crystal; space group; functional; result
mixed-valence perovskite CsAuBr3; -; r2SCAN+rVV10; "298 K rms displacement ⟨u_c²⟩^(1/2) of cesium atoms 0.195 Å; rms displacement of Cs perpendicular to c at 298 K 0.185 Å; 298 K rms displacement ⟨u_c²⟩^(1/2) of gold atoms 0.124 Å; rms displacement of Au perpendicular to c at 298 K 0.128 Å; 298 K rms displacement ⟨u_c²⟩^(1/2) of bromine atoms 0.171 Å; rms displacement of Br perpendicular to c at 298 K 0.167 Å"
CdAlSbTe; R3m, no. 160; r2SCAN+rVV10; "298 K rms displacement ⟨u_c²⟩^(1/2) of cadmium atoms 0.128 Å; rms displacement of Cd perpendicular to c at 298 K 0.154 Å; 298 K rms displacement ⟨u_c²⟩^(1/2) of aluminum atoms 0.117 Å; rms displacement of Al perpendicular to c at 298 K 0.112 Å; 298 K rms displacement ⟨u_c²⟩^(1/2) of antimony atoms 0.113 Å; rms displacement of Sb perpendicular to c at 298 K 0.105 Å"
MgAlO(PO4); P21/c, no. 14; r²SCAN; "root-mean-square displacement of phosphorus atoms along a at 298 K 0.067 Å; root-mean-square displacement of phosphorus atoms along b at 298 K 0.065 Å; 298 K rms displacement ⟨u_c²⟩^(1/2) of phosphorus atoms 0.071 Å; root-mean-square displacement of oxygen atoms along a at 298 K 0.092 Å; root-mean-square displacement of oxygen atoms along b at 298 K 0.086 Å; 298 K rms displacement ⟨u_c²⟩^(1/2) of oxygen atoms 0.090 Å"
BiGaO3; Pmc21, no. 26; r²SCAN; "root-mean-square displacement of bismuth atoms along a at 298 K 0.090 Å; root-mean-square displacement of bismuth atoms along b at 298 K 0.087 Å; 298 K rms displacement ⟨u_c²⟩^(1/2) of bismuth atoms 0.070 Å; root-mean-square displacement of gallium atoms along a at 298 K 0.063 Å; root-mean-square displacement of gallium atoms along b at 298 K 0.066 Å; 298 K rms displacement ⟨u_c²⟩^(1/2) of gallium atoms 0.077 Å"
ordered BaTe0.25S0.75; Cmmm, no. 65; r2SCAN+rVV10; "root-mean-square displacement of barium atoms along a at 298 K 0.105 Å; root-mean-square displacement of barium atoms along b at 298 K 0.109 Å; 298 K rms displacement ⟨u_c²⟩^(1/2) of barium atoms 0.104 Å; root-mean-square displacement of tellurium atoms along a at 298 K 0.099 Å; root-mean-square displacement of tellurium atoms along b at 298 K 0.102 Å; 298 K rms displacement ⟨u_c²⟩^(1/2) of tellurium atoms 0.102 Å"
ScOCl; Pmmn; r2SCAN+rVV10; "root-mean-square displacement of scandium atoms along a at 298 K 0.071 Å; root-mean-square displacement of scandium atoms along b at 298 K 0.071 Å; 298 K rms displacement ⟨u_c²⟩^(1/2) of scandium atoms 0.103 Å; root-mean-square displacement of oxygen atoms along a at 298 K 0.076 Å; root-mean-square displacement of oxygen atoms along b at 298 K 0.069 Å; 298 K rms displacement ⟨u_c²⟩^(1/2) of oxygen atoms 0.111 Å"
Ca3Mg2Cu2P4; P-3m1; r²SCAN; "298 K rms displacement ⟨u_c²⟩^(1/2) of phosphorus atoms 0.091 Å; rms displacement of P perpendicular to c at 298 K 0.078 Å"
AlNbO4; Pbcn, no. 60; r²SCAN; "root-mean-square displacement of oxygen atoms along a at 298 K 0.067 Å; root-mean-square displacement of oxygen atoms along b at 298 K 0.065 Å; 298 K rms displacement ⟨u_c²⟩^(1/2) of oxygen atoms 0.064 Å"
AlTaO4; Pnc2, no. 30; r²SCAN; "root-mean-square displacement of oxygen atoms along a at 298 K 0.065 Å; root-mean-square displacement of oxygen atoms along b at 298 K 0.068 Å; 298 K rms displacement ⟨u_c²⟩^(1/2) of oxygen atoms 0.069 Å"
ScHBrCl; P63mc, no. 186; r2SCAN+rVV10; "298 K rms displacement ⟨u_c²⟩^(1/2) of scandium atoms 0.106 Å; rms displacement of Sc perpendicular to c at 298 K 0.079 Å; 298 K rms displacement ⟨u_c²⟩^(1/2) of hydrogen atoms 0.163 Å; rms displacement of H perpendicular to c at 298 K 0.133 Å; 298 K rms displacement ⟨u_c²⟩^(1/2) of bromine atoms 0.105 Å; rms displacement of Br perpendicular to c at 298 K 0.093 Å"
BaNd2ZnS5; I4/mcm, no. 140; r²SCAN; "298 K rms displacement ⟨u_c²⟩^(1/2) of sulfur atoms 0.099 Å; rms displacement of S perpendicular to c at 298 K 0.103 Å"
MgNiP2O7; C2, no. 5; r2SCAN+U; "root-mean-square displacement of magnesium atoms along a at 298 K 0.103 Å; root-mean-square displacement of magnesium atoms along b at 298 K 0.072 Å; 298 K rms displacement ⟨u_c²⟩^(1/2) of magnesium atoms 0.095 Å; root-mean-square displacement of nickel atoms along a at 298 K 0.091 Å; root-mean-square displacement of nickel atoms along b at 298 K 0.067 Å; 298 K rms displacement ⟨u_c²⟩^(1/2) of nickel atoms 0.079 Å"
SrBOF3; P21/c, no. 14; r²SCAN; "root-mean-square displacement of strontium atoms along a at 298 K 0.098 Å; root-mean-square displacement of strontium atoms along b at 298 K 0.107 Å; 298 K rms displacement ⟨u_c²⟩^(1/2) of strontium atoms 0.090 Å; root-mean-square displacement of boron atoms along a at 298 K 0.097 Å; root-mean-square displacement of boron atoms along b at 298 K 0.085 Å; 298 K rms displacement ⟨u_c²⟩^(1/2) of boron atoms 0.078 Å"
Gd2HfO5; Pnma, no. 62; r²SCAN; "root-mean-square displacement of oxygen atoms along a at 298 K 0.083 Å; root-mean-square displacement of oxygen atoms along b at 298 K 0.078 Å; 298 K rms displacement ⟨u_c²⟩^(1/2) of oxygen atoms 0.085 Å"
MgZn3O4; Cm; r²SCAN; "root-mean-square displacement of magnesium atoms along a at 298 K 0.085 Å; root-mean-square displacement of magnesium atoms along b at 298 K 0.078 Å; 298 K rms displacement ⟨u_c²⟩^(1/2) of magnesium atoms 0.080 Å; root-mean-square displacement of zinc atoms along a at 298 K 0.087 Å; root-mean-square displacement of zinc atoms along b at 298 K 0.085 Å; 298 K rms displacement ⟨u_c²⟩^(1/2) of zinc atoms 0.084 Å"
Rb2TlBi; P21/m; r2SCAN+rVV10; "root-mean-square displacement of rubidium atoms along a at 298 K 0.187 Å; root-mean-square displacement of rubidium atoms along b at 298 K 0.193 Å; 298 K rms displacement ⟨u_c²⟩^(1/2) of rubidium atoms 0.184 Å; root-mean-square displacement of thallium atoms along a at 298 K 0.173 Å; root-mean-square displacement of thallium atoms along b at 298 K 0.169 Å; 298 K rms displacement ⟨u_c²⟩^(1/2) of thallium atoms 0.193 Å"